With DFT-r2SCAN, we obtain for Ce1 Cu2 Si2 Y1 (space group P-3m1) a V_zz(Y) of -1.70 ×10²¹ V/m², an asymmetry parameter η of the Y EFG tensor of 0.00, a V_zz(Cu) of 7.61 ×10²¹ V/m², an asymmetry parameter η of the Cu EFG tensor of 0.00, a modulus of the copper nuclear quadrupole coupling e²Qq/h of 40.5 MHz and a highest Cu NQR frequency of 20.2 MHz.

Calculations on Mg2SiSe4 (space group I-42m) with r2SCAN+rVV10 yield a V_zz(Mg) of 0.58 ×10²¹ V/m², an asymmetry parameter η of the Mg EFG tensor of 0.00, a modulus of the magnesium nuclear quadrupole coupling e²Qq/h of 2.81 MHz, a highest Mg NQR frequency of 0.844 MHz, a V_zz(Si) of 0.84 ×10²¹ V/m² and an asymmetry parameter η of the Si EFG tensor of 0.00.

With r2SCAN+rVV10, we obtain for PdRhTe6 (space group R-3) a V_zz(Te) of -18.0 ×10²¹ V/m² and an asymmetry parameter η of the Te EFG tensor of 0.59.

With DFT-r2SCAN, we obtain for Al3 Rh1 Sc3 Si2 (space group P-62m) a V_zz(Sc) of 1.35 ×10²¹ V/m², an asymmetry parameter η of the Sc EFG tensor of 0.54, a modulus of the scandium nuclear quadrupole coupling e²Qq/h of 7.19 MHz, a highest Sc NQR frequency of 1.49 MHz, a V_zz(Rh) of 2.07 ×10²¹ V/m² and an asymmetry parameter η of the Rh EFG tensor of 0.00.

With DFT-r2SCAN, we obtain for In3 Ir1 La8 (space group P63mc) a V_zz(In) of -4.15 ×10²¹ V/m², an asymmetry parameter η of the In EFG tensor of 0.43, a modulus of the indium nuclear quadrupole coupling e²Qq/h of 77.4 MHz and a highest In NQR frequency of 12.7 MHz.

Calculations on Al3 Ge2 Pd1 Sc3 (space group P-62m) with DFT-r2SCAN yield a V_zz(Ge) of -6.86 ×10²¹ V/m², an asymmetry parameter η of the Ge EFG tensor of 0.00, a modulus of the germanium nuclear quadrupole coupling e²Qq/h of 32.5 MHz and a highest Ge NQR frequency of 5.42 MHz.

With DFT-r2SCAN, we obtain for Bi1 C2 Hf4 (space group R-3m) a V_zz(C) of 0.13 ×10²¹ V/m², an asymmetry parameter η of the C EFG tensor of 0.00, a V_zz(Bi) of -47.8 ×10²¹ V/m², an asymmetry parameter η of the Bi EFG tensor of 0.00, a modulus of the bismuth nuclear quadrupole coupling e²Qq/h of 488 MHz and a highest Bi NQR frequency of 81.3 MHz.

Calculations on Mo1 Pt1 V2 (space group P4/mmm) with DFT-r2SCAN yield a V_zz(V) of 0.97 ×10²¹ V/m², an asymmetry parameter η of the V EFG tensor of 0.00, a modulus of the vanadium nuclear quadrupole coupling e²Qq/h of 1.22 MHz, a highest V NQR frequency of 0.261 MHz, a V_zz(Mo) of 6.10 ×10²¹ V/m² and an asymmetry parameter η of the Mo EFG tensor of 0.00.

Calculations on Ag1 In4 Sb1 Se8 (space group R3m) with r2SCAN+rVV10 yield a V_zz(Ag) of -1.59 ×10²¹ V/m², an asymmetry parameter η of the Ag EFG tensor of 0.00, a V_zz(Sb) of -4.51 ×10²¹ V/m², an asymmetry parameter η of the Sb EFG tensor of 0.00, a modulus of the antimony nuclear quadrupole coupling e²Qq/h of 59.2 MHz and a highest Sb NQR frequency of 17.8 MHz.

With DFT-r2SCAN, we obtain for Mo4 Nb1 (space group C2/m) a V_zz(Nb) of 2.09 ×10²¹ V/m², an asymmetry parameter η of the Nb EFG tensor of 0.14, a modulus of the niobium nuclear quadrupole coupling e²Qq/h of 16.2 MHz and a highest Nb NQR frequency of 2.69 MHz.

Calculations on Ni2 Se4 W1 (space group I-42m) with r2SCAN+rVV10 yield a V_zz(Se) of -6.96 ×10²¹ V/m² and an asymmetry parameter η of the Se EFG tensor of 0.53.

With DFT-r2SCAN, we obtain for Li2YbGeOS3 (space group Cm) a V_zz(Li) of -0.175 ×10²¹ V/m², an asymmetry parameter η of the Li EFG tensor of 0.95, a modulus of the lithium nuclear quadrupole coupling e²Qq/h of 0.169 MHz, a highest Li NQR frequency of 0.097 MHz, a V_zz(Ge) of -3.17 ×10²¹ V/m² and an asymmetry parameter η of the Ge EFG tensor of 0.92.

Calculations on O6 Pd1 Pr2 Zn1 (space group P21/c) with DFT-r2SCAN yield a V_zz(Zn) of -0.97 ×10²¹ V/m², an asymmetry parameter η of the Zn EFG tensor of 0.61, a modulus of the zinc nuclear quadrupole coupling e²Qq/h of 2.86 MHz and a highest Zn NQR frequency of 0.808 MHz.

Calculations on As1 Cr1 Fe1 O3 Sr2 (space group P4/nmm) with DFT-r2SCAN yield a V_zz(Fe) of -1.95 ×10²¹ V/m², an asymmetry parameter η of the Fe EFG tensor of 0.03, a V_zz(Cr) of 6.03 ×10²¹ V/m², an asymmetry parameter η of the Cr EFG tensor of 0.03, a modulus of the chromium nuclear quadrupole coupling e²Qq/h of 21.9 MHz and a highest Cr NQR frequency of 10.9 MHz.

With DFT-r2SCAN, we obtain for Ag2 Ga3 (space group P-3m1) a V_zz(Ag) of 1.33 ×10²¹ V/m² and an asymmetry parameter η of the Ag EFG tensor of 0.00.

Calculations on Cu(HSeO3)2·2H2O (space group P21/c) with r2SCAN+U+rVV10 yield a V_zz(Cu) of -17.7 ×10²¹ V/m², an asymmetry parameter η of the Cu EFG tensor of 0.12, a modulus of the copper nuclear quadrupole coupling e²Qq/h of 94.2 MHz, a highest Cu NQR frequency of 47.2 MHz, a V_zz(Se) of -35.9 ×10²¹ V/m² and an asymmetry parameter η of the Se EFG tensor of 0.30.